DFT (PBE) gives Pb2SeTe in P-4m2 a cell volume of 179.7 Å³, a number of atoms in the cell of 4 and a volume per atom of 44.92 Å³. DFT (PBE) gives Li₂KAgF₄ in I4̄, #82 a cell volume V of 226.9 Å³, a number of atoms in the cell of 16 and a volume per atom of 14.18 Å³. optB88-vdW gives Pt₂SeS in Fmmm, #69 a unit-cell volume of 665.1 Å³ and a number of atoms in the cell of 32. r2SCAN+D4 gives Al₂(C₈H₂₂N₂)(PO₄)₂F₂ in P1̄, #2 a volume of the unit cell of 426.0 Å³ and a number of atoms in the cell of 46.